{"formula": "AlB2-type VB2(10-10) surface", "case": "terminated by a half layer of V, with B beneath", "xc": "r2SCAN meta-GGA", "surface energy per unit area [J m-2]": 3.28}
{"formula": "Rb4Hf4Ge3O16(100) surface", "sg": "P1", "xc": "r2SCAN meta-GGA", "remark": "perhaps lowered by a distortion", "surface energy per unit area [J m-2]": 0.76}
{"formula": "MgPdGa", "sg": "Pnma", "case": "(100) surface, 8.7 Å film", "xc": "HSE06 hybrid DFT", "remark": "doubtful: it includes the strain energy of another functional's geometry", "surface energy per unit area [J m-2]": 1.14}
{"formula": "Ta2O5(211) surface", "sg": "Pm-3m", "xc": "r2SCAN meta-GGA", "surface energy per unit area [J m-2]": 0.44}
{"formula": "Ba5Co5O14(100) surface", "sg": "C2", "case": "Ba2CoO2-terminated, with O beneath", "xc": "r2SCAN+U", "surface energy per unit area [J m-2]": 0.79}
{"formula": "Ca3Pt2(301) surface", "sg": "P4/mbm", "xc": "r2SCAN meta-GGA", "surface energy per unit area [J m-2]": 0.86}
{"formula": "Ca4Pt3(10-11) surface", "sg": "R-3m", "case": "film 12.4 angstroms in thickness", "xc": "HSE06 hybrid DFT", "remark": "doubtful: it includes the strain energy of another functional's geometry", "surface energy per unit area [J m-2]": 0.83}
{"formula": "Rh2Sb", "sg": "Pnma", "case": "(100) surface, 11.4 Å film", "xc": "r2SCAN+D3(BJ)-ATM", "surface energy per unit area [J m-2]": 1.54}
{"formula": "CdAl4As4S", "sg": "R3m", "case": "(11-20) surface, ending in CdAl4As4S over CdAl4As4S", "xc": "r2SCAN meta-GGA", "surface energy per unit area [J m-2]": 0.76}
{"formula": "hercynite (FeAl2O4)", "case": "(100) surface plane", "xc": "r2SCAN meta-GGA", "surface energy per unit area [J m-2]": 1.42}
{"formula": "K2NaCl3", "sg": "P-3m1", "case": "(10-12) surface", "xc": "r2SCAN meta-GGA", "surface energy per unit area [J m-2]": 0.15}
{"formula": "Cs3CuZnTe2I2(107) surface", "sg": "I-4m2", "xc": "r2SCAN meta-GGA", "remark": "may be polar", "surface energy per unit area [J m-2]": 0.25}